First-principles data

With r²SCAN, we obtain for Na3LiMg4Al2(PO4)6 (Cc, monoclinic) a computed VBM–CBM gap of 5.9 eV.
Calculations on NaTl3Zn2F8 (P-3m1, trigonal) with r²SCAN yield an average Bader charge of Na of 0.90 e, an average Bader charge of Tl of 0.88 e, an average Bader charge of Zn of 1.43 e and an average Bader charge of F of -0.80 e.
Calculations on SrCa5Br12 (C2/m, monoclinic) with r2SCAN+rVV10 yield a volume of 33 Å3/atom.
With r²SCAN, we obtain for CeZnSbN (P4/nmm) an electron effective mass of 6.50 m_0.
Calculations on Ba2NdMoO6 (P-1, triclinic) with r2SCAN+U yield an ω_max of 779 1/cm, a phonon band center of 268 1/cm, a Debye temperature from the mean phonon frequency of 514 K, a largest phonon DOS gap of 64 1/cm, a zero-point vibrational energy of 49.8 meV atom⁻¹ and a specific isochoric heat capacity cv at T = 298 K of 0.344 J/g·K.
With r²SCAN, we obtain for TaRh2Pd (P4/mmm, tetragonal) an abs. cross section per particle volume (small sphere in water, 400–700 nm) of 6.5 μm²/μm³ and an abs. cross section per particle volume (small sphere in water, 700–1350 nm) of 3.1 μm²/μm³.
Calculations on PbCdSn2Sb4 (I-4, tetragonal) (under biaxial strain of -0.8% in the (001) plane) with r2SCAN+rVV10 yield a computed VBM–CBM gap of 0.0 eV.
With r²SCAN, we obtain for Ti3Al (P63/mmc) a S11 + S12 at 0 K of 3.99 1/TPa, a S13 at 0 K of -1.09 1/TPa and a S33 at 0 K of 4.77 1/TPa.